First-principles data

PtSi3As2 (P1), silicon vacancy defect (v_Si), Wyckoff position 1a (0.19, 0.75, 0.84) | r2SCAN with HSE06 band edges (remark: further charges may be stable) | transition level ε(-2/-1) measured from the VBM: 0.62 eV | transition level ε(-2/-1) measured down from the CBM: 0.15 eV
niobium oxytrifluoride (NbOF3) (Cmcm), native oxygen interstitial (O_i) | HSE06 | transition level ε(+1/+2) measured from the VBM: 0.43 eV | transition level ε(+1/+2) measured down from the CBM: 3.61 eV | transition level ε(0/+1) measured from the VBM: 1.92 eV | transition level ε(0/+1) measured down from the CBM: 2.12 eV | transition level ε(-2/0) measured from the VBM: 3.14 eV | transition level ε(-2/0) measured down from the CBM: 0.90 eV
Pb4Zr3TiO12 (P1), Zr vacancy, site 1a at 0.14 0.69 0.37 | HSE06 | transition level ε(+1/+4) measured from the VBM: 0.63 eV | transition level ε(+1/+4) measured down from the CBM: 3.34 eV
BABF (BaAl(BO3)F2) (P-62c), fluorine vacancy defect (v_F) | HSE06 (remark: further charges may be stable) | transition level ε(0/+1) measured from the VBM: 6.06 eV | transition level ε(0/+1) measured down from the CBM: 2.24 eV | transition level ε(-1/0) measured from the VBM: 6.38 eV | transition level ε(-1/0) measured down from the CBM: 1.92 eV
orthorhombic calcium titanate (Pnma), lanthanum replacing calcium (La_Ca) | r2SCAN with HSE06 band edges (remark: further charges may be stable; By its imaginary polar vibration the perfect crystal would distort at 0 K, and these numbers are for the undistorted form) | transition level ε(0/+1) measured from the VBM: 3.92 eV | transition level ε(0/+1) measured down from the CBM: 0.00 eV
amorphous InGaZnO4, Sb on In's site, mean over sites | HSE06 (remark: this method failed its lab check; a learned potential made the glass; only 1 of 6 sites gave a value) | transition level ε(-1/0) measured from the VBM: 3.55 eV | transition level ε(-1/0) measured down from the CBM: -0.77 eV
monoclinic HfO2 (P21/c), Ta on Hf's site | r2SCAN | transition level ε(0/+1) measured from the VBM: 3.86 eV | transition level ε(-1/0) measured from the VBM: 4.34 eV
zinc-blende ZnS, sodium–silver defect pair (Na_Zn–Ag_Zn) | r2SCAN | transition level ε(-1/0) measured from the VBM: 0.23 eV | transition level ε(-2/-1) measured from the VBM: 0.97 eV
PtI3 (C2/c), Se on I's site, site 8f at 0.14 0.1 0.12 | r2SCAN+rVV10 with HSE06 band edges | transition level ε(-1/0) measured from the VBM: 0.72 eV | transition level ε(-1/0) measured down from the CBM: 0.28 eV
Ga2O3 (Pbcn), S on O's site, site 8d at 0.15 0.39 0.4 | DD-RSH-CAM (remark: further charges may be stable) | transition level ε(+2/+4) measured from the VBM: 2.52 eV | transition level ε(+2/+4) measured down from the CBM: 2.92 eV | transition level ε(0/+2) measured from the VBM: 2.69 eV | transition level ε(0/+2) measured down from the CBM: 2.75 eV
antimony telluride (Sb2Te3) (C2/m), magnesium replacing antimony (Mg_Sb), crystallographic site 4i, (x, y, z) = (0.24, 0, 0.68) | DD-RSH-CAM | transition level ε(-1/+1) measured from the VBM: 0.17 eV | transition level ε(-1/+1) measured down from the CBM: 0.21 eV
gallium nitride (GaN), fluorine–calcium defect pair (F_i–Ca_Ga) | r2SCAN (remark: Ca_Ga–F_i can rearrange into a lower defect) | transition level ε(-2/-1) measured from the VBM: 0.87 eV
BiMgVO5 (P21/c), silicon replacing vanadium (Si_V) | HSE06 (remark: further charges may be stable) | transition level ε(-1/0) measured from the VBM: 0.69 eV | transition level ε(-1/0) measured down from the CBM: 3.71 eV
Ba5V3O12F (P63/m), interstitial H | HSE06 | transition level ε(-1/+1) measured from the VBM: 3.89 eV | transition level ε(-1/+1) measured down from the CBM: 1.80 eV
KZn4P3 (R-3m), oxygen replacing phosphorus (O_P), 6c position, (x, y, z) = (0, 0, 0.27) | r2SCAN with HSE06 band edges | transition level ε(-1/+1) measured from the VBM: 1.02 eV | transition level ε(-1/+1) measured down from the CBM: 0.18 eV
anatase titanium dioxide (I41/amd), nitrogen–nitrogen defect pair (N_O–N_O) | HSE06 (remark: N_O–N_O(+6) may not be converged; a level of N_O–N_O may be missing) | transition level ε(+4/+6) measured from the VBM: 1.27 eV | transition level ε(+4/+6) measured down from the CBM: 2.38 eV